Computed values

| compound | space group | functional | highest phonon energy [meV] |
|---|---|---|---|
| cubic CaIn5O8 | F-43m | r²SCAN | 73 |
| orthorhombic Pd3Si | Pnma | r²SCAN | 49 |
| MgPdPt4Sb | P4/mmm | r²SCAN | 34 |
| monoclinic Nb6C5 | - | r²SCAN | 86 |
| monoclinic Ti2V3C4 | C2/m | r²SCAN | 92 |